crystal; space group; functional; result
tetragonal intermetallic CoPt₈; I4/mmm; EAM (force field); conventional cell volume (Z = 2) 262.0 Å³
cubic intermetallic ZrIrCuIn; F-43m; r2SCAN meta-GGA; "unit-cell volume 271.0 Å³; number of formula units Z 4"
hexagonal intermetallic BaPt₅; P6/mmm; r2SCAN meta-GGA; "unit-cell volume 116.2 Å³; number of formula units Z 1"
rhombohedral lutetium gold oxide (LuAuO₂); R-3m; PET-OMAD-S (machine-learned potential); "unit-cell volume (hexagonal axes) 183.9 Å³; number of atoms in the cell 12"
tetragonal lanthanum nickel arsenide (LaNiAs); I4₁md; r2SCAN meta-GGA; "unit-cell volume 246.5 Å³; number of atoms in the cell 12; volume per atom 20.54 Å³"
tetragonal intermetallic LaRu₂Ga₂; I4/mmm; r2SCAN meta-GGA; "unit cell volume (Z = 2) 188.3 Å³; volume per atom 18.83 Å³"
Y4Pt3Ga; Pm; r2SCAN meta-GGA; volume of the unit cell (8 atoms) 180.1 Å³
monoclinic silver indium sulfide (Ag₄₇InS₂₄); P2/m; r2SCANh; unit cell volume (Z = 1) 1490 Å³
V3AlN2; P63/mmc; r2SCAN meta-GGA; volume of the conventional unit cell (Z = 2) 127.5 Å³
orthorhombic intermetallic VCo₄Ga₃; Cmcm; DFT (PBEsol); "unit-cell volume 367.3 Å³; number of atoms in the cell 32"
hexagonal calcium cadmium silicide (CaCdSi); P6₃/mmc; r2SCAN meta-GGA; volume of the unit cell (6 atoms) 141.0 Å³
orthorhombic intermetallic Pt₃Cu; Cmmm; r2SCAN meta-GGA; "cell volume V 115.8 Å³; number of formula units Z 2; volume per atom 14.47 Å³"
AgAlSSe; Cc; DFT (PBE); "cell volume 373.6 Å³; number of atoms in the cell 16"
WN; P63mc; PET-MAD-S 1.6 (machine-learned potential); conventional cell volume (Z = 2) 47.38 Å³
Pb4Eu3BiO14; R-3m; r2SCAN meta-GGA; unit-cell volume (hexagonal axes, 66 atoms) 947.8 Å³
In5As3Sb2; I-4m2; DFT-LDA; cell volume (20 atoms) 600.0 Å³